1. NNb13Zr (space group #129): r²SCAN cell volume 519.6 Å³, number of formula units Z 2, volume per atom 17.32 Å³
2. EuLuAgTe3 (space group Cmcm): r2SCAN+rVV10 volume of the conventional unit cell (Z = 4) 698.6 Å³, volume per atom 29.11 Å³
3. CaRu4As12 (space group Im-3): r²SCAN conventional cell volume (Z = 2) 620.8 Å³
4. hexagonal GePd2: r2SCAN-L cell volume V (Z = 3) 138.5 Å³
5. KORb (space group #166): vdW-DF3-opt2 unit-cell volume (hexagonal axes) 460.3 Å³, number of formula units Z 6, volume per atom 25.57 Å³
6. Nb3PdTa2 (space group #65): r2SCAN+rVV10 unit cell volume 207.4 Å³, number of atoms in the cell 12, volume per atom 17.28 Å³
7. Bi4O4STe (space group #10): HSE unit cell volume 190.7 Å³, number of formula units Z 1
8. HfTi4Fe24 (space group I-43m): GGA-PBE unit-cell volume 713.4 Å³, number of atoms in the cell 58
9. Y8ZrTi3Sn4O28 (space group P2/m): r2SCANh cell volume V 542.1 Å³, number of formula units Z 1
10. Pb4SSe2Te (space group C2/m): HISS volume of the unit cell 473.4 Å³, number of atoms in the cell 16
11. B1 CHf: DFT-LDA cell volume 94.96 Å³, number of atoms in the cell 8
12. OZn (space group #216): MACE-MPA-0+D3(BJ) (machine-learned potential) unit cell volume (8 atoms) 97.28 Å³, volume per atom 12.16 Å³
13. BaS2Sr2Te (space group #9): r²SCAN unit-cell volume (Z = 4) 789.9 Å³
14. Ca2Cu3AlGa4 (space group P-4m2): r²SCAN unit cell volume 178.3 Å³, number of formula units Z 1
15. Al3BAs4 (space group P-43m): PET-OMat-S (machine-learned potential) cell volume V (Z = 1) 167.7 Å³
16. BaCINS (space group #11): MACE-MPA-0+D3(BJ) (machine-learned potential) unit cell volume (Z = 2) 271.2 Å³, volume per atom 27.12 Å³
17. Li3Mg2O6Ru (space group #12): r²SCAN unit cell volume 218.9 Å³, number of atoms in the cell 24, volume per atom 9.120 Å³
18. La2FeIr4Ge3 (space group P-4m2): r²SCAN unit cell volume (10 atoms) 184.9 Å³
19. Pb5S3Te2 (space group I4/mmm): GGA-PBE conventional cell volume 612.0 Å³, number of formula units Z 2, volume per atom 30.60 Å³
20. YTaO4 (space group Cmc21): r²SCAN volume of the unit cell 315.6 Å³, number of formula units Z 4
21. Li3YS3 (space group R-3): r²SCAN cell volume V (hexagonal axes, Z = 6) 811.4 Å³
22. BGeLiO4 (space group #82): HSE unit cell volume 140.0 Å³, number of atoms in the cell 14
23. Al2CuRh (space group #156): GGA-PBEsol unit-cell volume 55.62 Å³, number of atoms in the cell 4
24. BiSr2 (space group #139): PET-OMat-S (machine-learned potential) cell volume 481.8 Å³, number of atoms in the cell 12
25. Ca2O6TiZr (space group #146): r2SCANh cell volume (hexagonal axes) 383.7 Å³, number of formula units Z 3
26. In2Sb (space group P63/mmc): rSCAN cell volume V 163.6 Å³, number of atoms in the cell 6
27. AuCaP (space group #194): GGA-PBEsol unit cell volume 121.6 Å³, number of formula units Z 2, volume per atom 20.27 Å³
28. Pb6S2SeTe3 (space group #47): GGA-PBEsol volume of the conventional unit cell (Z = 1) 362.4 Å³, volume per atom 30.20 Å³
29. Li2O11Ta4 (space group #167): r2SCAN+rVV10 unit cell volume (hexagonal axes) 1216 Å³, number of formula units Z 6
30. CSi (space group #12): DFT-LDA unit-cell volume 171.1 Å³, number of atoms in the cell 16
31. Ti2CoIr3 (space group Pmn21): MACE-MPA-0 (machine-learned potential) volume of the unit cell 169.7 Å³, number of formula units Z 2, volume per atom 14.14 Å³
32. AsB2P (space group #160): r2SCAN+rVV10 cell volume V (hexagonal axes, Z = 3) 151.2 Å³, volume per atom 12.60 Å³